DFT results

[r²SCAN+rVV10 shifted to the HSE06 gap] SrScInBr6 (P-31c, #163): direct-transition absorption onset at α = 1 × 10⁴ cm⁻¹ = 3.28 eV, computed excess of the optical onset over the energy gap = 0.27 eV, direct-transition absorption onset at α = 10 × 10⁴ cm⁻¹ = 3.50 eV, optical absorption coefficient for vertical transitions at a wavelength of 589 nm = 0.00 per μm, ideal solar cell efficiency η (thickness L = 0.5 μm, direct absorption) = 2.3 %